DFT results

r²SCAN+rVV10 gives InSiSe3 [C2/m, No. 12] a bulk modulus B0 of 33 GPa. DFT-r2SCAN predicts that Ga2Co3Mn3 (112) [Pmmm, No. 47] has a surface energy of 1.69 J/m2. r²SCAN+rVV10 gives AlMgKCl6 [P-31c, No. 163] a conduction-band density-of-states effective mass of 0.53 m_0, a Nc at 300 K of 9.8e+18 cm^-3, an energy of the next conduction band above the lowest one of 0.34 eV, an effective mass of a hole (m*h) of 6.3 m_0, an effective hole mass for density of states calculations of 12 m_0 and an effective density of states in the valence band at 300 K of 1e+21 cm^-3. DFT-HSE06 predicts that C6H16MgO8 [P21/c, No. 14] has a calculated band gap of 7.25 eV. DD-RSH-CAM predicts that Ca3SeC3 [P-6m2, No. 187] (-1% isotropic strain within the (0001) plane) has a calculated band gap of 2.33 eV. DFT-r2SCAN gives Mo5Nb3 [Im-3m, No. 229] a mass per unit volume of 9.61 g/cc, an energy relative to competing phases of 10 meV atom⁻¹, a cohesion energy of 6.04 eV/atom and a total DOS at the Fermi energy of 0.48 per eV per atom. r²SCAN + spin-orbit coupling gives electron transport in BiMgK [P4/nmm, No. 129] (remark: The undoped crystal's own electrons and holes change the coefficient by 10 μV/K or more up to 10¹⁸ per cm³ at 900 K, and the second set's often at heavier doping and lower temperature too. Those values hang on the gap, and on giving electrons and holes the same relaxation time. r2SCAN usually makes a gap too narrow. HSE06 gives these bands a gap of 0.46 eV) a Seebeck coefficient α for a doping density of 1e+18/cm³ at 300 K of -182 uV/K and a Seebeck coefficient α for a doping density of 1e+19/cm³ at 300 K of -59 uV/K. r²SCAN+rVV10 gives C13H15NO4 [P-1, No. 2] a conduction-band density-of-states effective mass of 9.6 m_0, a Nc at 300 K of 7.5e+20 cm^-3, an energy of the next conduction band above the lowest one of 0.01 eV, an effective mass of a hole (m*h) of 4.7 m_0, an effective hole mass for density of states calculations of 5.4 m_0 and an effective density of states in the valence band at 300 K of 3.2e+20 cm^-3. DFT-r2SCAN gives Sc3MgO [Pmmm] an elastic stiffness C44 of 70.7 GPa, an elastic stiffness C55 of 21.1 GPa and an elastic stiffness C66 of 76.3 GPa. r²SCAN+U gives NaCoH2BP2O9 [P21/c] a ΔE_hull of 0.0 meV atom⁻¹ and a mass per unit volume of 2.94 g/cc. In the lab, NaCoH2BP2O9 (monoclinic) shows a density of 2.905 g/cm³ (calculated from X-ray cell). DFT-r2SCAN predicts that Cu3ScY2 [P4/mmm, No. 123] has a g(EF) of 0.57 per eV per atom. DFT-PBEsol predicts that fct PtCo (+1% axial strain in the [001] direction) has a wavenumber of the lowest-lying optical phonon at the Brillouin zone centre (negative if imaginary) of 158.7 cm-1. r²SCAN+rVV10 with HSE06 band edges predicts that a Te vacancy defect in Al2CuAgTe4 [I-4, No. 82] has a (2+/0) defect level above the top of the valence band of 0.11 eV, a (2+/0) defect level below the bottom of the conduction band of 2.01 eV, a (0/−) defect level above the top of the valence band of 1.24 eV, a (0/−) defect level below the bottom of the conduction band of 0.88 eV, a (−/2−) defect level above the top of the valence band of 1.64 eV and a (−/2−) defect level below the bottom of the conduction band of 0.49 eV. r²SCAN + spin-orbit coupling predicts that C2H14F4O5SZr [P-1] has an energy separation of the spin-split valence bands of 0.00 meV, a valence-band spin-splitting coefficient α of 0.00 eV Å, a conduction-band spin splitting of 0.00 meV and a conduction-band spin-splitting coefficient α of 0.00 eV Å. r²SCAN+rVV10 gives MnBaS2 [Pnma, No. 62] a principal EFG component Vzz at the Ba site of 2.99 ×10²¹ V/m², a η of the EFG at Ba of 0.44, a modulus of the barium nuclear quadrupole coupling e²Qq/h of 17.1 MHz, a highest nuclear quadrupole resonance frequency of barium of 8.81 MHz, a principal EFG component Vzz at the Mn site of 1.58 ×10²¹ V/m² and a η of the EFG at Mn of 0.61. r²SCAN+rVV10 gives NbAg2CsBr8 [P-1, No. 2] a me* of 1.20 m_0. r²SCAN+rVV10 predicts that C26H22N4O10Zn2 [P-1, No. 2] has a ΔE_hull of 203 meV atom⁻¹, a cohesion energy of 5.10 eV/atom and a mass per unit volume of 1.83 g/cc. DFT-r2SCAN gives TiCr3Al2C2 [P3m1] a principal EFG component Vzz at the Ti site of 3.47 ×10²¹ V/m², a η of the EFG at Ti of 0.08, a modulus of the titanium nuclear quadrupole coupling e²Qq/h of 20.8 MHz and a highest nuclear quadrupole resonance frequency of titanium of 4.44 MHz. r²SCAN+rVV10 predicts that Ba4As2Te [I41/amd, No. 141] has a modulus of elasticity in shear of 9.2 GPa, an elastic modulus of 24.3 GPa, a Poisson's ratio σ of 0.32, a mass per unit volume of 4.59 g/cc, a B of 20.8 GPa and a universal elastic anisotropy index of 0.92. r²SCAN+D3(BJ)-ATM gives Sr2Sc3InO8 [Cm] a calculated band gap of 3.58 eV. PET-OMat-S+D3(BJ) (machine-learned potential) predicts that RbLiSnCl6 [P312] (-1.6% biaxial strain in the (0001) plane) has a wavenumber of the lowest-lying optical phonon at the Brillouin zone centre (negative if imaginary) of 51.29 cm-1. DFT-HSE06 predicts that AlFeCu2Sr2O7 [Ima2, No. 46] has a calculated smallest direct gap of 3.57 eV. r²SCAN+rVV10 gives NbTaBaS6 [P3, No. 143] (T = 300 K) a lattice contribution to the thermal conductivity of 0.76 W/(m·K), a lattice contribution to thermal conductivity in the isotopically pure limit of 0.76 W/(m·K), a κL at 100 nm grain size of 0.66 W/(m·K), a phononic thermal diffusivity of 0.49 mm²/s, a ρc_v of 1.54 MJ/(m³ K) and a Cv-weighted anharmonic phonon linewidth as % of frequency of 5.3. PBE0 gives NbAlCa2O6 [P21/c, No. 14] a calculated band gap of 5.95 eV. DFT-r2SCAN gives CuLuOS [P4/nmm, No. 129] a modulus of the copper nuclear quadrupole coupling e²Qq/h of 2.03 MHz, a highest nuclear quadrupole resonance frequency of copper of 1.01 MHz, a principal EFG component Vzz at the O site of 1.30 ×10²¹ V/m², a η of the EFG at O of 0.00, a modulus of the oxygen nuclear quadrupole coupling e²Qq/h of 0.804 MHz and a highest nuclear quadrupole resonance frequency of oxygen of 0.241 MHz. HSE06 + spin-orbit coupling predicts that holes in Sr5Sn3 [I4/mcm] has a Seebeck coefficient α for a doping density of 1e+20/cm³ at 300 K of 50 uV/K and a Seebeck coefficient α for a doping density of 1e+21/cm³ at 300 K of 45 uV/K. DFT-r2SCAN predicts that Zn2Sr2O2SeS [P3m1, No. 156] has a position of the strongest infrared absorption band of 338 cm-1, an intensity of the strongest IR band of 995 km/mol, a summed IR intensity ΣI_IR of 3447 km/mol and a maximum polar LO phonon wavenumber of 611 cm-1. r²SCAN+rVV10 gives a-H23N35Si42 (2.465 g/cc) (remark: a learned potential made the glass; this method failed its lab check; its conductivities tend to be low) a 600 K thermal conductivity by the Allen-Feldman (AF) method of 1.10 W/(m·K). r²SCAN+rVV10 gives Pd3AuTe8 [C2/m] a number of electrons in occupied 5p states per Te atom of 4.1 and a normalized first moment of the occupied Te 5p projected density of states about EF of -3.48 eV. rVV10 gives Sn3S2Se4 [P3m1] (remark: without LO-TO splitting) a highest optical phonon frequency at Γ of 290 cm-1. r²SCAN+rVV10 with HSE06 band edges predicts that the GaP(110)/TlCl(110) interface has a valence band lineup (GaP measured from TlCl) of 1.48 eV and a conduction band lineup (GaP measured from TlCl) of 1.42 eV. r²SCAN+D3(BJ) predicts that CS2 [Pa-3, No. 205] has an atomic volume of 26.3 Å³/atom.